Ba2 Ce1 O6 U1 (C2/m)
functional: r2SCAN+U
number of electrons in occupied 5p states per Ba atom: 5.9
band center ε_5p − E_VBM of occupied Ba states: -13.72 eV
number of electrons in occupied 5d states per Ce atom: 1.2
band center ε_5d − E_VBM of occupied Ce states: -4.94 eV
number of electrons in occupied 4f states per Ce atom: 1.2
band center ε_4f − E_VBM of occupied Ce states: -0.43 eV

SrInTaO5 (C2/c)
functional: r²SCAN
number of electrons in occupied 2p states per O atom: 5.0
band center ε_2p − E_VBM of occupied O states: -2.01 eV

Ba4 Ce1 O12 Zr3 (Im3̄m)
functional: r²SCAN
number of electrons in occupied 5p states per Ba atom: 5.9
band center ε_5p − E_VBM of occupied Ba states: -10.86 eV
number of electrons in occupied 5d states per Ce atom: 1.6
band center ε_5d − E_VBM of occupied Ce states: -2.63 eV
number of electrons in occupied 4f states per Ce atom: 0.9
band center ε_4f − E_VBM of occupied Ce states: -1.19 eV

As1 Na2 Te2 (P2₁2₁2₁)
functional: r2SCAN+rVV10
number of electrons in occupied 4s states per As atom: 1.8
band center ε_4s − E_VBM of occupied As states: -10.66 eV
number of electrons in occupied 4p states per As atom: 3.2
band center ε_4p − E_VBM of occupied As states: -3.35 eV
number of electrons in occupied 5s states per Te atom: 1.8
band center ε_5s − E_VBM of occupied Te states: -10.13 eV

Ga2 La1 Zn4 (Cmmm)
functional: r²SCAN
number of electrons in occupied 4s states per Ga atom: 1.3
occupied Ga 4s band center relative to the Fermi level: -6.97 eV
number of electrons in occupied 4p states per Ga atom: 2.9
occupied Ga 4p band center relative to the Fermi level: -3.12 eV

Ge1 Pd1 Si2 Sr1 (I4mm)
functional: r²SCAN
number of electrons in occupied 4d states per Pd atom: 9.3
occupied Pd 4d band center relative to the Fermi level: -4.28 eV
number of electrons in occupied 4s states per Ge atom: 1.5
occupied Ge 4s band center relative to the Fermi level: -8.71 eV
number of electrons in occupied 4p states per Ge atom: 3.0
occupied Ge 4p band center relative to the Fermi level: -3.48 eV

SrAu3Sc4O12 (Im-3)
functional: r²SCAN
number of electrons in occupied 5d states per Au atom: 8.7
occupied Au 5d band center relative to the Fermi level: -3.69 eV
number of electrons in occupied 3d states per Sc atom: 1.2
occupied Sc 3d band center relative to the Fermi level: -2.80 eV
number of electrons in occupied 2p states per O atom: 5.0
occupied O 2p band center relative to the Fermi level: -2.38 eV

Au2 Rb1 S2 Tl1 (Amm2)
functional: r2SCAN+rVV10
number of electrons in occupied 4p states per Rb atom: 6.0
band center ε_4p − E_VBM of occupied Rb states: -10.76 eV
number of electrons in occupied 6s states per Tl atom: 1.9
band center ε_6s − E_VBM of occupied Tl states: -4.79 eV
number of electrons in occupied 6p states per Tl atom: 1.0
number of electrons in occupied 5d states per Au atom: 9.5

Cu1 N1 Ti2 Zr1 (P4/mmm)
functional: r²SCAN
number of electrons in occupied 2p states per N atom: 4.1
occupied N 2p band center relative to the Fermi level: -5.36 eV

C1 Ge1 N1 Ti3 (P3̄m1)
functional: r²SCAN
number of electrons in occupied 3d states per Ti atom: 2.7
occupied Ti 3d band center relative to the Fermi level: -3.07 eV
number of electrons in occupied 4s states per Ge atom: 1.5
occupied Ge 4s band center relative to the Fermi level: -8.92 eV
number of electrons in occupied 4p states per Ge atom: 2.9
occupied Ge 4p band center relative to the Fermi level: -3.46 eV

Ir1 Sc1 Y1 (C2/m)
functional: r²SCAN
number of electrons in occupied 4d states per Y atom: 2.0
occupied Y 4d band center relative to the Fermi level: -2.11 eV
number of electrons in occupied 3d states per Sc atom: 1.8
occupied Sc 3d band center relative to the Fermi level: -2.34 eV
number of electrons in occupied 5d states per Ir atom: 8.2
occupied Ir 5d band center relative to the Fermi level: -2.81 eV

La2Rh4SbAs3 (P-4m2)
functional: r²SCAN
number of electrons in occupied 5s states per Sb atom: 1.5
occupied Sb 5s band center relative to the Fermi level: -10.19 eV
number of electrons in occupied 5p states per Sb atom: 3.1
occupied Sb 5p band center relative to the Fermi level: -4.12 eV
number of electrons in occupied 4s states per As atom: 1.6
occupied As 4s band center relative to the Fermi level: -11.84 eV

BiU3N4 (P4/mmm)
functional: r²SCAN
number of electrons in occupied 6s states per Bi atom: 1.6
occupied Bi 6s band center relative to the Fermi level: -10.67 eV
number of electrons in occupied 6p states per Bi atom: 3.3
occupied Bi 6p band center relative to the Fermi level: -2.04 eV
number of electrons in occupied 6d states per U atom: 1.9
occupied U 6d band center relative to the Fermi level: -4.12 eV

Ba7Pd4Pt (Cm)
functional: r²SCAN
number of electrons in occupied 5p states per Ba atom: 6.0
occupied Ba 5p band center relative to the Fermi level: -14.03 eV
number of electrons in occupied 4d states per Pd atom: 9.7
occupied Pd 4d band center relative to the Fermi level: -2.62 eV
number of electrons in occupied 5d states per Pt atom: 9.5
occupied Pt 5d band center relative to the Fermi level: -2.86 eV

Eu3 H3 O8 V1 (P2₁/m)
functional: r²SCAN
number of electrons in occupied 2p states per O atom: 4.8
occupied O 2p band center relative to the Fermi level: -4.02 eV
number of electrons in occupied 1s states per H atom: 0.3
occupied H 1s band center relative to the Fermi level: -7.12 eV

fcc Tm
functional: r²SCAN
number of electrons in occupied 5d states per Tm atom: 2.1
occupied Tm 5d band center relative to the Fermi level: -1.01 eV

Ca1 Co2 La4 (P1̄)
functional: r²SCAN
number of electrons in occupied 5d states per La atom: 2.4
occupied La 5d band center relative to the Fermi level: -1.49 eV
number of electrons in occupied 4f states per La atom: 0.2
occupied La 4f band center relative to the Fermi level: -1.40 eV
number of electrons in occupied 3d states per Co atom: 7.9
occupied Co 3d band center relative to the Fermi level: -1.73 eV

Ni5CuB2 (Immm)
functional: r²SCAN
number of electrons in occupied 3d states per Ni atom: 8.8
occupied Ni 3d band center relative to the Fermi level: -2.28 eV
number of electrons in occupied 3d states per Cu atom: 9.8
occupied Cu 3d band center relative to the Fermi level: -2.70 eV
number of electrons in occupied 2p states per B atom: 2.7
occupied B 2p band center relative to the Fermi level: -4.76 eV

NiPt3 (Pmmn)
functional: r²SCAN
number of electrons in occupied 3d states per Ni atom: 8.7
occupied Ni 3d band center relative to the Fermi level: -2.04 eV
number of electrons in occupied 5d states per Pt atom: 9.0
occupied Pt 5d band center relative to the Fermi level: -3.51 eV

Cr1 F5 Rb1 (Pmc2₁)
functional: r2SCAN+U
number of electrons in occupied 4p states per Rb atom: 6.0
band center ε_4p − E_VBM of occupied Rb states: -7.66 eV
number of electrons in occupied 3d states per Cr atom: 3.7
band center ε_3d − E_VBM of occupied Cr states: -3.37 eV
number of electrons in occupied 2p states per F atom: 5.5
band center ε_2p − E_VBM of occupied F states: -3.15 eV

Li2MgHg3 (P4/mmm)
functional: r²SCAN
number of electrons in occupied 5d states per Hg atom: 10
occupied Hg 5d band center relative to the Fermi level: -7.78 eV

Ca2 Ge1 Se4 (P2₁)
functional: r2SCAN+rVV10
number of electrons in occupied 4s states per Ge atom: 1.3
band center ε_4s − E_VBM of occupied Ge states: -9.44 eV
number of electrons in occupied 4p states per Ge atom: 2.3
number of electrons in occupied 4p states per Se atom: 4.9
band center ε_4p − E_VBM of occupied Se states: -1.84 eV

Ti3Pd4Al2 (C2/m)
functional: r²SCAN
number of electrons in occupied 3d states per Ti atom: 2.8
occupied Ti 3d band center relative to the Fermi level: -2.01 eV
number of electrons in occupied 4d states per Pd atom: 9.2
occupied Pd 4d band center relative to the Fermi level: -3.97 eV
number of electrons in occupied 3p states per Al atom: 2.5
occupied Al 3p band center relative to the Fermi level: -3.19 eV

F9 K3 Mg2 V1 (P3̄m1)
functional: r2SCAN+U
number of electrons in occupied 3p states per K atom: 6.0
band center ε_3p − E_VBM of occupied K states: -14.19 eV
number of electrons in occupied 3d states per V atom: 3.4
band center ε_3d − E_VBM of occupied V states: -0.80 eV
number of electrons in occupied 2p states per F atom: 5.8
band center ε_2p − E_VBM of occupied F states: -6.07 eV

HfGeTe (P4/nmm)
functional: r²SCAN
number of electrons in occupied 5p states per Te atom: 4.4
occupied Te 5p band center relative to the Fermi level: -3.15 eV

jeppeite (K₂Ti₆O₁₃)
functional: r²SCAN
number of electrons in occupied 3p states per K atom: 6.0
band center ε_3p − E_VBM of occupied K states: -11.04 eV
number of electrons in occupied 3d states per Ti atom: 2.0
band center ε_3d − E_VBM of occupied Ti states: -2.91 eV
number of electrons in occupied 2p states per O atom: 4.9
band center ε_2p − E_VBM of occupied O states: -2.10 eV

Ir3 Pd1 Y4 (P4/mmm)
functional: r²SCAN
number of electrons in occupied 4d states per Y atom: 2.1
occupied Y 4d band center relative to the Fermi level: -2.88 eV
number of electrons in occupied 5d states per Ir atom: 8.1
occupied Ir 5d band center relative to the Fermi level: -2.61 eV
number of electrons in occupied 4d states per Pd atom: 9.3
occupied Pd 4d band center relative to the Fermi level: -3.46 eV

Pt12 Sc1 Y3 (P4/mmm)
functional: r²SCAN
number of electrons in occupied 4d states per Y atom: 2.2
occupied Y 4d band center relative to the Fermi level: -3.37 eV
number of electrons in occupied 3d states per Sc atom: 1.8
occupied Sc 3d band center relative to the Fermi level: -3.09 eV
number of electrons in occupied 5d states per Pt atom: 9.0
occupied Pt 5d band center relative to the Fermi level: -3.10 eV

Mg1 Pt2 Si2 (C2/m)
functional: r²SCAN
number of electrons in occupied 5d states per Pt atom: 9.1
occupied Pt 5d band center relative to the Fermi level: -4.45 eV
number of electrons in occupied 3p states per Si atom: 3.0
occupied Si 3p band center relative to the Fermi level: -4.56 eV

Sc2 Ti3 Zn2 (R3m)
functional: r²SCAN
number of electrons in occupied 3d states per Sc atom: 2.1
occupied Sc 3d band center relative to the Fermi level: -1.47 eV
number of electrons in occupied 3d states per Ti atom: 3.0
occupied Ti 3d band center relative to the Fermi level: -1.27 eV
number of electrons in occupied 3d states per Zn atom: 9.9
occupied Zn 3d band center relative to the Fermi level: -7.32 eV

Co3 Si1 Zr2 (P6₃/mmc)
functional: r²SCAN
number of electrons in occupied 4d states per Zr atom: 3.2
occupied Zr 4d band center relative to the Fermi level: -2.55 eV
number of electrons in occupied 3d states per Co atom: 7.9
occupied Co 3d band center relative to the Fermi level: -1.81 eV
number of electrons in occupied 3p states per Si atom: 3.1
occupied Si 3p band center relative to the Fermi level: -3.97 eV

LaAu2Al2 (I4/mmm)
functional: r²SCAN
number of electrons in occupied 5d states per La atom: 2.1
occupied La 5d band center relative to the Fermi level: -2.30 eV
number of electrons in occupied 4f states per La atom: 0.2
occupied La 4f band center relative to the Fermi level: -1.81 eV
number of electrons in occupied 5d states per Au atom: 9.5
occupied Au 5d band center relative to the Fermi level: -5.40 eV